Simulation summary

Compound & Symmetry & Functional & Electron-phonon coupling λ \\
\hline
Ca$_3$Cu$_3$Ga$_8$ & #71 & linear response in r²SCAN & 0.32 \\
Ca$_3$Pd$_4$P$_4$ & #47 & linear response in PBEsol & 0.38 \\